Calculations on Mn₂RuGe (Ama2, #40) with DFT (PBEsol) (remark: doubtful) yield a unit cell volume of 198.2 Å³ and a number of formula units Z of 4.
Calculations on HfRhPtZn (I4̄m2, #119) with DFT-LDA yield a unit cell volume (8 atoms) of 119.5 Å³.